DFT results

Within r2SCAN+rVV10 shifted to the HSE06 gap, monoclinic C3H5KO4 (#14) is found to have a long-wavelength refractive index of 1.56, a high-frequency dielectric constant of 2.42, an index of refraction at 589 nm of 1.57, a birefringence Δn at long wavelengths of 0.116, a refractive-index anisotropy at 589 nm of 0.122 and an Abbe value of 68. Within r2SCAN+rVV10 shifted to the HSE06 gap, cubic Rb2KIrBr6 (#225) is found to have a long-wavelength refractive index of 1.84, a high-frequency dielectric constant of 3.37, an index of refraction at 589 nm of 1.88, an Abbe value of 24, an energy at which direct absorption first reaches 1 per micrometre of 3.52 eV and a calculated optical absorption onset relative to Eg of 0.46 eV. Within r2SCAN+rVV10 shifted to the HSE06 gap, rhombohedral Tl2InGaBr6 (#148) is found to have a long-wavelength refractive index of 2.22, a high-frequency dielectric constant of 4.93, an index of refraction at 589 nm of 2.48, a birefringence Δn at long wavelengths of 0.101, a refractive-index anisotropy at 589 nm of 0.226 and an energy at which direct absorption first reaches 1 per micrometre of 2.45 eV. Within r2SCAN+U shifted to the HSE06 gap, CoRuF6 (R-3) is found to have a long-wavelength refractive index of 1.73, a high-frequency dielectric constant of 3.01, an index of refraction at 589 nm of 1.79, a birefringence Δn at long wavelengths of 0.034, a refractive-index anisotropy at 589 nm of 0.040 and an energy at which direct absorption first reaches 1 per micrometre of 2.42 eV.